First-principles data

* InAsS (space group P21/m), electrons: HSE06 with spin–orbit coupling S (600 K, doping 1e+21 cm⁻³) -85 μV K⁻¹
* ZnGaAlO4 (space group Imma), Al_Ga, in the growth that favours it most: r2SCAN with HSE06 band edges (remark: Its formation energy is below zero at every Fermi level, so either the crystal takes up this defect in bulk, or a competing phase that would limit it isn't listed) formation energy E_f of the defect with charge 0 for a Fermi level at the top of the valence band -0.13 eV
* Ba2Au4Ga3Si (space group P-4m2): r²SCAN σ_abs/V for a small spherical nanoparticle in water at λ = 400–700 nm 22 μm²/μm³, σ_abs/V for a small spherical nanoparticle in water at λ = 700–1350 nm 5.0 μm²/μm³
* Bi2WO6 (space group P4_2/mnm), mobile electrons: r2SCAN with spin–orbit coupling S (600 K, doping 1e+18 cm⁻³) -580 μV K⁻¹, S (600 K, doping 1e+19 cm⁻³) -383 μV K⁻¹, S (600 K, doping 1e+20 cm⁻³) -196 μV K⁻¹, S (600 K, doping 1e+21 cm⁻³) -73 μV K⁻¹
* MgVO3 (space group Cmcm): GGA-PBEsol power reflection coefficient at 589 nm 10.08 %, n at 589 nm 1.895, Im(ñ) at 589 nm 0.222, n at 193 nm 2.038
* La2AuIn3 (space group Pmm2): r²SCAN μ0M 0.029 T, degree of spin polarisation at the Fermi energy -6 %
* ZnCr2TiO6 (space group R3): r2SCAN+U calculated derivative of the smallest direct gap with respect to ln V 0.99 eV, logarithmic derivative of the magnetic moment with respect to volume 0.16, bulk modulus 211 GPa
* diopside (CaMgSi2O6) (space group C2/c): revPBE+D3 static dielectric constant 8.4; vs measured: static permittivity = 10 (diopside)
* ZnHgSeTe (space group P3m1), +3% biaxial strain in the (001) plane, other dimensions held: Stillinger-Weber (force field) softest optical mode frequency at q = 0 (negative if unstable) 28.46 cm^-1
* Pb2SeS (space group P4/nmm), Bi_Pb (next to 1 S and 5 Se), 1 in 16: r²SCAN (remark: doubtful) substitution energy 0.92 eV
* TbNiSi2 (110) surface (space group Cmcm), no spin: r²SCAN γ_surf 1.57 J/m2
* NiAs-type NbS (10-12) surface: r²SCAN electron work function 3.62 eV
* Na6PtF12 (space group P-1): r²SCAN net magnetic moment μ 0.00 μB/atom
* Ga3SiAsTeSe2 (space group P3m1): vdW-DF3-opt2 cell volume per atom 25.6 Å3/atom
* SrY2Si2S8 (space group Cc): r²SCAN elastic stiffness C46 4.6 GPa
* Cr2Se3 (space group P-1): r²SCAN maximum ρλ over the transport axes 212 ×10⁻¹⁶ Ω m², spin polarisation of the current 100 %